Task: estimate the r2SCAN meta-GGA result for BaPdIn2Ge in I4mm.
Answer: cell volume (10 atoms) 250.1 Å³

Q: What does PBE0 give for NdN in Fm-3m?
A: The volume of the conventional unit cell (8 atoms) is 136.3 Å³ and the volume per atom is 17.04 Å³.

Q: What does r2SCAN meta-GGA give for BaCu3InS4 in Ama2?
A: The unit cell volume (Z = 4) is 759.6 Å³ and the volume per atom is 21.10 Å³.

Task: estimate the DFT (PBE) result for RhPd2 in P-3m1.
Answer: volume of the conventional unit cell 44.67 Å³ and number of formula units Z 1